Calculated properties

MgCoRu2C [P4/mmm]
functional: r2SCAN
mean Bader basin volume (Mg): 5.2 Å³
mean Bader basin volume (Co): 12.3 Å³
mean Bader basin volume (Ru): 18.3 Å³
mean Bader basin volume (C): 7.8 Å³

ZrPd7Sn2 [I4/mmm]
functional: r2SCAN
mean Bader basin volume (Zr): 12.5 Å³
mean Bader basin volume (Pd): 18.7 Å³
mean Bader basin volume (Sn): 17.9 Å³

OsScSr2O6 [#14]
functional: r2SCAN
mean Bader basin volume (Sr): 16.0 Å³
mean Bader basin volume (Sc): 8.0 Å³
mean Bader basin volume (Os): 10.4 Å³
mean Bader basin volume (O): 12.9 Å³

Al4RuSc [#51]
functional: r2SCAN
mean Bader basin volume (Sc): 12.6 Å³
mean Bader basin volume (Ru): 37.2 Å³
mean Bader basin volume (Al): 13.2 Å³